Computed values

LaMo2SiGeC (space group P4mm) by vdW-DF2 -> volume of the unit cell (6 atoms) 107.9 Å³, volume per atom 17.98 Å³
ordered Ga0.2Al0.8Sb (space group Imm2, orthorhombic) by r2SCAN+rVV10 -> volume of the unit cell (20 atoms) 580.6 Å³
Mg6O12SeTe (space group R-3, rhombohedral) by DFT-r2SCAN -> volume of the unit cell (hexagonal axes) 635.5 Å³, number of atoms in the cell 60
As9S7Y8 (space group Pm, monoclinic) by DFT-r2SCAN -> volume of the unit cell 506.6 Å³, number of atoms in the cell 24
CdMgTe2 (space group R3m, rhombohedral) by DFT (LDA) -> volume of the unit cell (hexagonal axes) 392.5 Å³, number of formula units Z 3
F12PbSn3 (space group P4/mmm, tetragonal) by DFT-HSE06 -> volume of the unit cell 349.3 Å³, number of formula units Z 1
HfIrSn (space group P-62m, hexagonal) by DFT-r2SCAN -> volume of the unit cell 170.7 Å³, number of formula units Z 3
CaMgO6Ti2 (space group Pmn2_1, orthorhombic) by DFT-HSE06 -> volume of the unit cell (Z = 2) 209.3 Å³, volume per atom 10.46 Å³